Calculations on AlCoSc (Cmcm, orthorhombic) (double counting: fixed, bands: pbesol, kelvin: 600) with PBEsol+DMFT at 600 K with a fixed double counting yield a minimum of the magnetic-ion character at the VBM and at the CBM (DMFT, 0 if gapless or if the gap is set by a wide band) of 0.00 % and an electronic heat capacity coefficient by DMFT of 9.81 mJ/(mol K²). Calculations on ordered Ni$_{2}$BeGe$_{0.5}$Si$_{0.5}$ (P4/mmm, tetragonal) with r²SCAN, harmonic, at constant volume yield a C$_{V}$(298 K) from r2SCAN harmonic phonons of 87.2 J/(mol K).